Simulation summary

formula  symmetry  case  theory  result
Cu2ZnSiS4  Pc  -2% uniaxial strain along [100]  r2SCAN  maximum distance from Zn to its first-shell neighbors 2.338 Å; mean ε_trans 0.516 %
CaInTaO5  C2/c, monoclinic  -  r2SCAN  formation energy per atom -2.74 eV atom⁻¹
SrNiIrAs2  I-4m2  -  r2SCAN  unscreened plasma frequency 4.27 eV; √⟨v_F²⟩ 4.97 ×10⁵ m/s; product of electrical resistivity ρ and carrier mean free path λ 14.2 ×10⁻¹⁶ Ω m²; smallest principal plasma frequency 4.21 eV; largest principal plasma frequency 4.30 eV; resistivity–mean free path product along the best axis 13.4 ×10⁻¹⁶ Ω m²
Pb3Ge2Se2Te3  Imm2, orthorhombic  at the lattice parameters of Pb3Sn2Se2Te3  r2SCAN+rVV10  computed band gap E_g 0.60 eV